First-principles data

Rb2ZrBr3Cl3 [Fmm2]; HSE06; average Cl nearest-neighbor distance: 2.453 Å